Computed values

| Compound | Symmetry | System | Theory | Remark | Result | experiment |
|---|---|---|---|---|---|---|
| PbTbCuSe₃ | Pnma | - | r2SCAN meta-GGA | - | incompressibility 52 GPa | - |
| YRuRhP₂ | I-4m2 | - | r2SCAN meta-GGA | - | Drude plasma frequency 4.42 eV; rms band velocity at the Fermi level 5.63 ×10⁵ m/s; ρ·λ 14.8 ×10⁻¹⁶ Ω m²; ħω_p,min 3.77 eV; largest principal plasma frequency 5.50 eV; ρλ along the most favorable axis 10.4 ×10⁻¹⁶ Ω m² | - |
| La₂CuAu | Pmc2₁ | - | r2SCAN meta-GGA | - | stiffness matrix element C11 89.9 GPa; stiffness matrix element C12 48.2 GPa; stiffness matrix element C13 44.6 GPa; stiffness matrix element C22 90.9 GPa; stiffness matrix element C23 55.3 GPa; stiffness matrix element C33 80.1 GPa | - |
| Fe_Al or Fe_Ga at the Al₀.₅Ga₀.₅As/GaAs(001) interface | - | 1.56×10¹⁴ per cm² | HSE06 hybrid DFT | - | substitutional impurity energy on the gallium site in the bulk region of GaAs, referenced to the principal interface site 0.01 eV; energy difference ΔE when replacing Ga in the fourth GaAs atomic layer, measured from the main interface site 0.01 eV; energy on the Ga site in the first atomic layer of Al₀.₅Ga₀.₅As relative to the main interface site 0.00 eV; substitutional impurity energy on the gallium site in the bulk region of Al₀.₅Ga₀.₅As, referenced to the principal interface site 0.00 eV | - |
| TlBaMoF₆ | P-31c | - | r²SCAN+U | - | VBM offset between the two spin channels 1.38 eV; onset of opposite-spin states above the bottom of the conduction band 0.10 eV | - |
| Sr₄SnSe₅ | I4 | - | r²SCAN+rVV10 | - | stiffness matrix element C16 -14.1 GPa | - |
| Al₂GeO₅ | Cmcm | - | HSE06 hybrid DFT | - | calculated Eg^dir 6.02 eV | - |
| Sc₄Ru₂CuGa | R-3m | - | r2SCAN meta-GGA | - | distance between the nearest scandium and copper atoms 2.75 Å; distance between the nearest scandium and ruthenium atoms 2.78 Å; distance between the nearest scandium and gallium atoms 2.82 Å | - |
| K₄Pu₃HfTe₈ | R-3m | - | r²SCAN+rVV10 | - | distance between the nearest hafnium and tellurium atoms 2.94 Å; distance between the nearest plutonium and tellurium atoms 3.15 Å; distance between the nearest potassium and tellurium atoms 3.44 Å | - |
| cubic hafnium pyrovanadate | Pa-3 | holes in the valence band | HSE06 + spin-orbit coupling | The holes are so heavy that they may hop rather than move in bands, which the calculation assumes | thermoelectric power at 300 K and a carrier density of 1e+18 cm⁻³ 776 μV K⁻¹; thermoelectric power at 300 K and a carrier density of 1e+19 cm⁻³ 577 μV K⁻¹; thermoelectric power at 300 K and a carrier density of 1e+20 cm⁻³ 379 μV K⁻¹; thermoelectric power at 300 K and a carrier density of 1e+21 cm⁻³ 179 μV K⁻¹ | - |
| BeHgZn2Se4 | R3m | +2% uniaxial strain along [0001] | DFT (PBEsol) | doubtful: the gap is so narrow that the bands may be inverted | effective mass of electrons 0.05 mₑ | - |
| YNiSb | F-43m | - | r2SCAN meta-GGA | - | rms vibrational amplitude of yttrium along a single axis at T = 0 K 0.037 Å; rms vibrational amplitude of nickel along a single axis at T = 0 K 0.045 Å; rms vibrational amplitude of antimony along a single axis at T = 0 K 0.034 Å | - |
| copper(III) oxide | Fdd2 | - | r2SCAN meta-GGA | - | stiffness matrix element C44 92.0 GPa; stiffness matrix element C55 34.7 GPa; stiffness matrix element C66 93.5 GPa | - |
| O3-NaScO₂ | - | - | r2SCAN meta-GGA | - | Sc NQCC (absolute value) 13.2 MHz; highest Sc NQR frequency 2.83 MHz; electric field gradient Vzz at O 0.182 ×10²¹ V/m²; electric field gradient asymmetry η at the oxygen nucleus 0.00; O NQCC (absolute value) 0.112 MHz; highest O NQR frequency 0.034 MHz | - |
| (0001)-oriented Ba₃Si₆O₁₂N₂ surface | P-3 | a half-occupied layer of Ba termination above Ba and 3 O, from the bulk band edges | r2SCAN meta-GGA | - | surface EA -0.85 eV | - |
| HfZrTiZn | P4mm | - | r2SCAN meta-GGA | - | calculated band gap in the presence of spin-orbit coupling 0.00 eV | - |
| monolayer SnSe₂ stacked on monolayer SnS | - | - | r²SCAN+rVV10 with HSE06 band edges | unreliable, as it has next to no gap | conduction band lineup (SnSe₂ measured from SnS) -1.49 eV | - |
| ScTi₃Mn₈ | R3m | - | DFT (PBEsol) | - | modulus of rigidity 55 GPa; Young's modulus of elasticity 153 GPa | - |
| YCuSi | P6₃/mmc | - | r2SCAN meta-GGA | - | electric field gradient Vzz at Si 0.35 ×10²¹ V/m²; electric field gradient asymmetry η at the silicon nucleus 0.00 | - |
| Ca₅Rh₂Ag | I4/mcm | - | r2SCAN meta-GGA | - | average volume per atom 26.4 Å³/atom | - |
| selenium | P3₂21 | - | r²SCAN+rVV10 | - | incompressibility 17 GPa | Se (hexagonal, P3121): bulk modulus 9.1 GPa (298 K) |
| Ca₂LaYTe₄ | P2/m | - | r²SCAN+rVV10 | - | formation energy from the elements -1.78 eV/atom | - |
| YSc₃O₆ | P2₁/m | Co_Sc, site 2e at 0.17 0.25 0.59 | r²SCAN with HSE06 band edges | - | PL FWHM (300 K, electron capture, initial charge +1) 0.54 eV | - |
| (0001)-oriented trigonal iron thiogallate surface | - | S termination above Ga, from the bulk band edges | r²SCAN+rVV10 | - | surface ionization energy 4.55 eV | - |
| AuIn₈ | I4/mmm | - | DFT (PBEsol) | - | lattice parameter a 9.823 Å; unit cell dimension c 4.494 Å; ρ_calc 8.544 g cm⁻³; average distance from each atom to its closest neighbor 3.152 Å; minimum atomic pair distance r_min 3.116 Å | - |
| YSc₂RhGa₃Ge₂ | Amm2 | - | r2SCAN meta-GGA | - | distance between the nearest rhodium and gallium atoms 2.55 Å; distance between the nearest gallium and germanium atoms 2.58 Å; distance between the nearest scandium and rhodium atoms 2.74 Å; distance between the nearest yttrium and rhodium atoms 2.87 Å | - |
| La₂Ir₄As₃P | P-4m2 | - | r2SCAN meta-GGA | - | 5d-projected electron count per La site in the occupied bands 2.3; band center ε_5d − EF of occupied La states -3.06 eV; 4f-projected electron count per La site in the occupied bands 0.2; band center ε_4f − EF of occupied La states -2.04 eV; 5d-projected electron count per Ir site in the occupied bands 7.9; band center ε_5d − EF of occupied Ir states -3.33 eV | - |
| (010)-oriented YWO₄ surface | C2/c | 10.9 Å film | HISS | doubtful: it includes the strain energy of another functional's geometry | surface energy 0.53 J m-2 | - |
| LuCd2SbO6 | R3 | - | r2SCAN meta-GGA | - | mean Lu Bader volume 11.6 Å^3; mean Cd Bader volume 14.9 Å^3; mean Sb Bader volume 8.9 Å^3; mean O Bader volume 13.1 Å^3 | - |
| Y₃WO₆(BO₃) | P6₃ | at 600 K | r2SCAN meta-GGA | - | cubic-to-harmonic force ratio in percent at classical thermal displacements 20; 100 × τ_4ph⁻¹/τ_total⁻¹ for heat-carrying modes 11; wave-like tunneling share of κL in percent 43 | - |
| MgZn₃S₄ | P-43m | - | r²SCAN+rVV10 | - | particle elongation (Gibbs–Wulff construction) 1; particle flatness (Wulff model) 1; area fraction of the dominant facet family in the Wulff shape 97 %; weighted surface energy of the Wulff shape 0.71 J m-2; formation energy E_f of 5 nm NPs -1.010 eV/atom; Wulff crystal sphericity 0.914 | - |
| wolframite-type magnesium molybdate | P2/c | V_Mg | r²SCAN with HSE06 band edges | further charges may be stable | zero-phonon line energy E_ZPL for capture of an electron by the defect with charge +2 2.35 eV; reorganisation energy λ for electron capture by a centre of charge +2 1.43 eV; PL peak position for radiative electron capture by the +2 charge state 0.91 eV; PL FWHM (300 K, electron capture, initial charge +2) 0.85 eV | - |